Calculated properties

Calculations on rutile-type SiO2 with SevenNet-l3i5+D3(BJ) (machine-learned potential) yield a unit cell volume (Z = 2) of 47.42 Å³ and a volume per atom of 7.903 Å³.
With MEAM (force field), we obtain for CuZr (R-3m) a unit cell volume (hexagonal axes, 6 atoms) of 108.7 Å³.
Calculations on Ge11Sn (Cm) with DFT-PBE yield a cell volume of 598.9 Å³ and a number of atoms in the cell of 24.
Calculations on Na6ZnO4 (P6_3mc) with DFT-r2SCAN yield a unit cell volume of 285.1 Å³ and a number of formula units Z of 2.
With DFT-PBEsol, we obtain for Cu3PS4 (Pm) a unit cell volume of 136.1 Å³, a number of atoms in the cell of 8 and a volume per atom of 17.02 Å³.
Calculations on GaInO3 (R3) with PET-MAD-S 1.6 (machine-learned potential) yield a unit cell volume (hexagonal axes) of 345.6 Å³ and a number of formula units Z of 6.
With r2SCAN+rVV10, we obtain for monoclinic TbNbO4 a unit cell volume (Z = 4) of 295.2 Å³.
With DFT-PBE, we obtain for Sr2RuSnO6 (I4/m) (remark: not the ground state) a conventional cell volume of 264.1 Å³ and a number of formula units Z of 2.
Calculations on Th2Pt2In (P4/mbm) with DFT-PBE yield a conventional cell volume of 243.5 Å³ and a number of formula units Z of 2.
With DFT (LDA), we obtain for ScAu2Al (Fm-3m) a cell volume (16 atoms) of 268.2 Å³.
Calculations on Ca3CuON2 (P4/mmm) with DFT-r2SCAN yield a unit cell volume (7 atoms) of 104.0 Å³ and a volume per atom of 14.86 Å³.
Calculations on Ba2PrInSe5 (Cmc2_1) with r2SCAN+rVV10 yield a volume of the conventional unit cell of 1102 Å³, a number of formula units Z of 4 and a volume per atom of 30.61 Å³.